DFT results

According to r2SCAN+rVV10, Rb₃Ag₂HgCl₉ in P3̄m1, No. 164 has an energy above hull of 20 meV/atom, a cohesive energy of 2.81 eV/atom, a states at Fermi level of 0.21 per eV per atom, an unenhanced Sommerfeld coefficient of 7.5 mJ/(mol K²), a density of 4.11 g/cm³ and a formation energy with spin-orbit coupling of -1.382 eV/atom.